Computed values

## AgGa6Al12 (space group R-3, #148)
r2SCAN meta-GGA results
absorption cross section per unit volume of a small sphere in water from 400 to 700 nm: 3.8 μm²/μm³
absorption cross section per unit volume of a small sphere in water from 700 to 1350 nm: 0.97 μm²/μm³

## dolomite CaMg(CO3)2 (space group R-3), electrons
HSE06 + SOC results
Seebeck coefficient at 600 K and a carrier concentration of 1e+18 cm⁻³: -679 uV/K
Seebeck coefficient at 600 K and a carrier concentration of 1e+19 cm⁻³: -481 uV/K
Seebeck coefficient at 600 K and a carrier concentration of 1e+20 cm⁻³: -286 uV/K
Seebeck coefficient at 600 K and a carrier concentration of 1e+21 cm⁻³: -120 uV/K

## BaCaMg10 (space group Pmmm)
r2SCAN meta-GGA results
reflectivity (450 nm): 74 %
reflectivity (550 nm): 75 %
reflectivity (633 nm): 75 %
reflectivity (650 nm): 76 %

## bcc potassium
HSE06+D3 results
lattice parameter along the a axis: 5.152 Å
measured: a = 5.334 Å (bcc, 293 K)